Q: What does r2SCAN+rVV10 with HSE06 band edges give for PdS (101) on RbIO3 (11-20)?
A: The valence band offset (PdS relative to RbIO3) is 1.54 eV and the conduction band offset (PdS relative to RbIO3) is -1.16 eV.

Q: What does DFT-r2SCAN give for Ti4MnCu3 (P4/mmm)?
A: The magnetization M is 0.33 Bohr magnetons per atom.

Task: estimate the DFT-r2SCAN result for orthorhombic Sc7Ge2Te2 (Imm2) (no spin).
Answer: bulk modulus B 78 GPa

Q: What does r2SCAN+U give for orthorhombic Mg2FeAl3O8 (Imm2)?
A: The G is 111 GPa and the Young's modulus is 282 GPa.